Calculated properties

Calculations on a selenium-on-gallium antisite defect in orthorhombic BaGa$_{2}$Se$_{4}$ [No. 66] with r2SCAN+rVV10 with HSE06 band edges yield a photoluminescence linewidth at 300 K for recombination of a valence-band hole with the defect in charge state -1 of 0.37 eV.
Calculations on a fluorine dopant on an oxygen site in tetragonal PbTiO$_{3}$ [No. 99] (1b (0.5, 0.5, 0.84)) with r2SCAN with HSE06 band edges (remark: further charges may be stable) yield a photoluminescence linewidth at 300 K for recombination of a valence-band hole with the defect in charge state 0 of 0.62 eV.
Calculations on a fluorine dopant on an oxygen site in triclinic SrY$_{2}$Si$_{3}$O$_{10}$ [No. 2] (lattice site 2i, frac. coords [0.03, 0.71, 0.04]) with r2SCAN with HSE06 band edges yield a photoluminescence linewidth at 300 K for recombination of a valence-band hole with the defect in charge state -1 of 0.94 eV.
With r2SCAN with HSE06 band edges, we obtain for an iron dopant on a carbon site in 4H-SiC (position 2a, x/a = 0, y/b = 0, z/c = 0.19) a photoluminescence linewidth at 300 K for recombination of a valence-band hole with the defect in charge state 0 of 0.46 eV.
Calculations on O vacancy in BaSi6ON8 [Imm2] with r2SCAN with HSE06 band edges (remark: further charges may be stable) yield a photoluminescence linewidth at 300 K for recombination of a valence-band hole with the defect in charge state -1 of 0.67 eV.
Calculations on a zirconium dopant on a lanthanum site in orthorhombic LaV$_{2}$O$_{6}$(IO$_{3}$) [No. 57] with r2SCAN with HSE06 band edges yield a photoluminescence linewidth at 300 K for recombination of a valence-band hole with the defect in charge state 0 of 0.53 eV.
With DD-RSH-CAM, we obtain for a sodium dopant on a zinc site in rhombohedral ZnInGaO$_{4}$ [No. 160] (remark: further charges may be stable) an emission bandwidth at 300 K for electron capture by a center of charge 0 of 0.69 eV.
With r2SCAN with HSE06 band edges, we obtain for a phosphorus dopant on a nitrogen site in spinel Si$_{3}$N$_{4}$ (remark: further charges may be stable) an emission bandwidth at 300 K for electron capture by a center of charge +1 of 0.62 eV.
With r2SCAN with HSE06 band edges, we obtain for Ni on Cu's site in Dy3CuGeSe7 [P63] an emission bandwidth at 300 K for electron capture by a center of charge +1 of 0.39 eV.
Calculations on a native sulfur interstitial in orthorhombic BaTeS$_{3}$ [No. 62] with r2SCAN+rVV10 with HSE06 band edges (remark: further charges may be stable) yield an emission bandwidth at 300 K for electron capture by a center of charge +2 of 0.58 eV.
With r2SCAN+rVV10 with HSE06 band edges, we obtain for V on Sn's site in Ag2CdSnSe3S [Cm] an emission bandwidth at 300 K for electron capture by a center of charge +1 of 0.25 eV.
Calculations on a lithium dopant on a zinc site in ZnAl$_{2}$O$_{4}$ spinel with DD-RSH-CAM (remark: further charges may be stable) yield an emission bandwidth at 300 K for electron capture by a center of charge 0 of 0.90 eV.
With r2SCAN with HSE06 band edges, we obtain for a chlorine dopant on an oxygen site in orthorhombic ScTaO$_{4}$ [No. 30] (4c (0.19, 0.21, 0.29)) (remark: further charges may be stable) a photoluminescence linewidth at 300 K for recombination of a valence-band hole with the defect in charge state 0 of 0.64 eV.
Calculations on F on S's site in AgPbAsS3 [P21/c] (site 4e at 0.28 0.05 0.16) with r2SCAN with HSE06 band edges (remark: further charges may be stable) yield a photoluminescence linewidth at 300 K for recombination of a valence-band hole with the defect in charge state -1 of 0.38 eV.
Calculations on a carbon dopant on an oxygen site in rutile (TiO$_{2}$) with r2SCAN with HSE06 band edges (remark: further charges may be stable) yield a photoluminescence linewidth at 300 K for recombination of a valence-band hole with the defect in charge state -2 of 0.55 eV.
With r2SCAN+rVV10 with HSE06 band edges, we obtain for an antimony dopant on a tin site in 2H-SnS$_{2}$ a photoluminescence linewidth at 300 K for recombination of a valence-band hole with the defect in charge state 0 of 0.36 eV.
With r2SCAN with HSE06 band edges, we obtain for a zirconium dopant on a scandium site in rhombohedral KScO$_{2}$ [No. 166] (remark: further charges may be stable) a photoluminescence linewidth at 300 K for recombination of a valence-band hole with the defect in charge state 0 of 0.63 eV.
Calculations on a magnesium dopant on an yttrium site in h-YInO$_{3}$ (position 2a, x/a = 0, y/b = 0, z/c = 0) with DD-RSH-CAM (remark: further charges may be stable) yield an emission bandwidth at 300 K for electron capture by a center of charge 0 of 0.71 eV.
With r2SCAN with HSE06 band edges, we obtain for K on Zr's site in K2Zr(BO3)2 [R-3m] (remark: further charges may be stable) an emission bandwidth at 300 K for electron capture by a center of charge -2 of 0.80 eV.
With r2SCAN with HSE06 band edges, we obtain for a titanium-on-zinc antisite defect in tetragonal Zn$_{2}$TiO$_{4}$ (position 4a, x/a = 0, y/b = 0.24, z/c = 0) (remark: further charges may be stable) a photoluminescence linewidth at 300 K for recombination of a valence-band hole with the defect in charge state +1 of 0.62 eV.
With r2SCAN with HSE06 band edges, we obtain for O vacancy in calcite-type ScBO3 [R-3c] a photoluminescence linewidth at 300 K for recombination of a valence-band hole with the defect in charge state +1 of 1.04 eV.
With r2SCAN with HSE06 band edges, we obtain for Ga on Sr's site in SrGa2O4 [P21] (site 2a at 0.2 0 0.04) a photoluminescence linewidth at 300 K for recombination of a valence-band hole with the defect in charge state 0 of 0.76 eV.
With r2SCAN with HSE06 band edges, we obtain for a phosphorus dopant on a carbon site in monoclinic Mg$_{2}$C$_{3}$ [No. 12] (lattice site 4i, frac. coords [0.2, 0, 0.24]) (remark: further charges may be stable) a photoluminescence linewidth at 300 K for recombination of a valence-band hole with the defect in charge state -1 of 0.53 eV.
Calculations on an interstitial nickel atom in monoclinic ZrO$_{2}$ [No. 14] with r2SCAN with HSE06 band edges (remark: further charges may be stable) yield a photoluminescence linewidth at 300 K for recombination of a valence-band hole with the defect in charge state +1 of 0.67 eV.